formula; symmetry; theory; remark; result
InBSb2; P-4m2; HSE12s; -; unit-cell volume (8 atoms) 203.7 Å³
tetragonal Hg2GeSe4; I-42m, #121; r2SCAN+rVV10; -; "unit cell volume 389.5 Å³; number of formula units Z 2"
orthorhombic Mg2CrBi; Cmcm, #63; r2SCAN+rVV10; -; "unit-cell volume 3470 Å³; number of formula units Z 40"
hexagonal CaHgGeSe3; P-6, #174; DFT-PBE; -; "volume of the conventional unit cell (Z = 1) 195.4 Å³; volume per atom 32.57 Å³"
orthorhombic Ca2CoRh2Ir2B4; Fmmm, #69; DFT (r2SCAN); -; "unit cell volume 574.6 Å³; number of atoms in the cell 44"
tetragonal CsCd4SnSb2; P4/mmm, #123; DFT-PBEsol; -; "cell volume V 241.3 Å³; number of atoms in the cell 8; volume per atom 30.16 Å³"
rhombohedral BiInSe2; R-3m, #166; hybrid DFT (HSE06); -; conventional cell volume (hexagonal axes, Z = 3) 346.9 Å³
BaRa3F8; Pm-3m; PBE0-1/3+SOC; -; cell volume V (12 atoms) 253.9 Å³
rhombohedral AlTe; R-3m, #166; r2SCAN+rVV10; -; "volume of the conventional unit cell (hexagonal axes) 377.4 Å³; number of atoms in the cell 12; volume per atom 31.45 Å³"
rhombohedral perovskite LaCuO3; -; hybrid DFT (HSE06); -; "conventional cell volume (hexagonal axes, 30 atoms) 342.5 Å³; volume per atom 11.42 Å³"
orthorhombic RbSb; P2_12_12_1, #19; PET-OMAD-S (machine-learned potential); -; cell volume (Z = 8) 668.6 Å³
monoclinic Fe3Au5; P2/m, #10; DFT (r2SCAN); not the ground state; unit-cell volume (8 atoms) 128.4 Å³